Computed values

* Nb₂SiSTe (space group P3m1): PBEsol+DMFT Sommerfeld constant 3.900 mJ/(mol K²)
* Co₄Al₃Si (space group P4/mmm), at 10 gigapascals: PBEsol+DMFT Sommerfeld constant 19.712 mJ/(mol K²)